Ir(111) in contact with Li2O(110) was studied in r2SCAN+rVV10 (remark: this method failed a lab check: a work of adhesion's change between two substrates), where its work of separation equals 1.15 J/m², its work of adhesion (at most twice the metal's surface energy) equals 1.15 J/m² and its contact angle equals 127 degrees.
Within r2SCAN+rVV10, P-6m2 WN(10-10) on I4/mcm Hf2Si(001) is found to have a work of separation of 4.50 J/m², a shortest distance across of 2.15 Å and a contact potential of 0.736 eV.
Pnma BiF3(101) on R-3m Ge4As2Te7(0001) was studied in r2SCAN+rVV10, where its work of separation equals 0.28 J/m², its shortest distance across equals 3.02 Å and its interface dipole equals 0.26 eV.
Pmmn CuTe(001) on F-43m InP(110) was studied in r2SCAN+rVV10 (remark: this method failed a lab check: work of separation), where its work of separation equals 0.245 J/m².